Simulation summary

When lead at the indium position in In₃Au₃Sb in R3̄ (1 out of 12) is calculated with PBEsol, the density of states within about 0.4 eV of the Fermi level is 0.371 states/eV per atom. We ran TM on Ga₂Pd₄HfSc in P6̄m2 and found that its density of states within about 0.4 eV of the Fermi level is 0.543 states/eV per atom. When Ti10CuSb5 in C2 is calculated with r2SCAN+SOC, the density of states within about 0.4 eV of the Fermi level is 0.844 states/eV per atom. We ran rVV10 on ordered MoSe₁.₅Te₀.₅ in Pm and found that its density of states within about 0.4 eV of the Fermi level is 0.340 states/eV per atom. We ran HSE06 on aluminum at the tin position (12-fold site) in Sn₃Y₂Sb in I4₁/amd (1 out of 12) and found that its density of states within about 0.4 eV of the Fermi level is 0.326 states/eV per atom. We ran PBEsol on BiBa₂As₅ in Cm and found that its density of states within about 0.4 eV of the Fermi level is 0.196 states/eV per atom and its energy of mixing from BaAs3 and BaBi3 in the C2/m structure is 4.981 meV/atom. When Mo3Ni in Pm-3n is calculated with LDA, the density of states within about 0.4 eV of the Fermi level is 1.089 states/eV per atom. We ran r2SCAN on lutetium at the ruthenium position (site 1 of 2) in 9R-barium ruthenate (1 out of 6) and found that its density of states within about 0.4 eV of the Fermi level is 0.589 states/eV per atom. When SnPtTi₆ in Pm3̄ is calculated with r2SCAN, the density of states within about 0.4 eV of the Fermi level is 1.060 states/eV per atom. We ran HSE06 on aluminum at the silicon position (4-fold site) in GaAu₄La₂Si₃ in C222 (1 out of 9) and found that its density of states within about 0.4 eV of the Fermi level is 0.273 states/eV per atom. When 4Hb-tantalum(IV) sulfide is calculated with r2SCAN+D3(BJ), the density of states within about 0.4 eV of the Fermi level is 0.503 states/eV per atom. When Pb₇Nb₁₀ in P3̄1m (biaxial ε_∥ = -2.4%, (0001) plane) is calculated with r2SCAN+SOC, the density of states within about 0.4 eV of the Fermi level is 0.627 states/eV per atom, the energy relative to the unstrained cell is 13.40 meV/atom and the mean in-plane stress, positive in tension is -4.075 GPa. We ran r2SCAN-L on lithium at the palladium position in Pd₂CoFeP₂ in P4̄m2 (1 out of 8) and found that its density of states within about 0.4 eV of the Fermi level is 0.558 states/eV per atom. We ran HSE06 on a neutral zinc antisite on the gold site (8-fold site) in Zn₆Au₄Sr in P6̄m2 (supercell size: 33 atoms) and found that its density of states within about 0.4 eV of the Fermi level is 0.326 states/eV per atom. When Hf substituting for Sc in Sc4Zr in C2/m (1 in 24) is calculated with r2SCAN, the density of states within about 0.4 eV of the Fermi level is 1.449 states/eV per atom. When W4Co in I4/m is calculated with PBEsol, the density of states within about 0.4 eV of the Fermi level is 0.938 states/eV per atom, the spin polarisation near the Fermi level is -15.18 % and the largest spin moment on one atom is 1.251 μB. We ran PBEsol on tantalum at the molybdenum position in AgMoCl₆ in R3̄ (1 out of 4) and found that its density of states within about 0.4 eV of the Fermi level is 0.389 states/eV per atom, its spin polarisation near the Fermi level is 70.75 %, its net spin moment of the cell is 2.999 μB and its largest spin moment on one atom is 0.844 μB. When Mn3Si4 in I4/mmm (spins ferromagnetic) is calculated with LDA, the density of states within about 0.4 eV of the Fermi level is 0.643 states/eV per atom. When BiIn₂Ni₃ in P6̄m2 is calculated with HSE06, the density of states within about 0.4 eV of the Fermi level is 0.285 states/eV per atom. When Ni substituting for Cu in CsNpCuS3 in Cmcm (1 in 6) is calculated with r2SCAN (remark: doubtful), the density of states within about 0.4 eV of the Fermi level is 0.141 states/eV per atom, the spin polarisation near the Fermi level is 98.54 %, the net spin moment of the cell is 17 μB and the largest spin moment on one atom is 3.170 μB. When indium at the magnesium position in RhZrMg in P4/nmm (1 out of 18) is calculated with HSE06, the density of states within about 0.4 eV of the Fermi level is 0.432 states/eV per atom. When Fe₂TiZr₃As₃ in Amm2 is calculated with PBEsol, the density of states within about 0.4 eV of the Fermi level is 0.785 states/eV per atom, the spin polarisation near the Fermi level is -26.88 %, the shear modulus (Hill average) is 79.83 GPa, the Young's modulus (Hill average) is 205.4 GPa, the highest zone-centre vibration of the computed cell is 328.2 cm⁻¹ and the largest spin moment on one atom is 1.422 μB. When Al₃Cu₄Ag in Pmma is calculated with r2SCAN+SOC, the density of states within about 0.4 eV of the Fermi level is 0.224 states/eV per atom. When TiTa₂HfO₈ in P2/m (at 7.5 GPa) is calculated with AM05, the density of states within about 0.4 eV of the Fermi level is 0.418 states/eV per atom, the spin polarisation near the Fermi level is 37.19 % and the largest spin moment on one atom is 0.756 μB.